Calculated properties

compound	symmetry	functional	elastic constant C33 [GPa]	elastic constant C44 [GPa]	elastic constant C66 [GPa]	experiment
GdVO4	I41/amd	r²SCAN	313	46.0	14.4	-
rock-salt cesium fluoride	-	HSEsol	50.4	7.9	7.9	C44 7.03 GPa (NaCl structure, single crystal, 298 K, adiabatic, ultrasonic)